Computed values

Compound; Space group; Case; Method; Surface ionization energy [eV]
arsenopyrite-type RuSbTe(100) surface; P2_1/c, monoclinic; Te-terminated, with Ru beneath, from the bulk band edges; DFT-r2SCAN; 5.44
orthorhombic zinc indium fluoride (ZnInF3); Cmcm, orthorhombic; (021) slab, F-terminated, with InF beneath, from the bulk band edges; DFT-HSE06; 4.90